Formula & Space group & Functional & Result \\
\hline
Pd5AgS & P4/mmm & r2SCAN+rVV10 & unit-cell volume 107.4 Å³; number of atoms in the cell 7 \\
Mg3Cu2ZnSi2 & P3m1 & GGA-PBEsol & unit-cell volume 128.1 Å³; number of formula units Z 1; volume per atom 16.01 Å³ \\
NaLi2BiI6 & R3 & r2SCAN meta-GGA & unit-cell volume (hexagonal axes) 1083 Å³; number of formula units Z 3; volume per atom 36.12 Å³ \\
Cs2CdSe2 & Ibam & SCAN+rVV10 & unit-cell volume 758.5 Å³; number of formula units Z 4; volume per atom 37.92 Å³ \\
Ti5Si & R32 & PET-OMat-S (machine-learned potential) & unit-cell volume (hexagonal axes, 18 atoms) 292.6 Å³ \\
HfZr2GeO8 & Amm2 & MACE-MPA-0 (machine-learned potential) & unit-cell volume 272.9 Å³; number of formula units Z 2 \\
Ni2AgPb & I4/mmm & GGA-PBEsol & unit-cell volume (8 atoms) 118.7 Å³ \\
Cr2Pd8As & Immm & r2SCAN meta-GGA & unit-cell volume 338.4 Å³; number of formula units Z 2; volume per atom 15.38 Å³ \\